Simulation summary

hybrid DFT (HSE06) gives a (101) slab of chalcopyrite-type LiPN2 (top layer a half layer of N, then Li, from the bulk band edges) a surface electron affinity (EA) of 1.0 eV. DFT (r2SCAN) gives TaMo in Cmmm (remark: metallic, and in good metals electrons carry most of the heat) a bulk modulus divided by modulus of rigidity of 3.00, a longitudinal sound velocity v_L of 4.96 km s⁻¹, a sound velocity v_T (shear mode) of 2.38 km s⁻¹, an average speed of sound of 2.68 km s⁻¹, a θ_Debye of 312 K and a minimum lattice thermal conductivity of 0.83 W/m-K.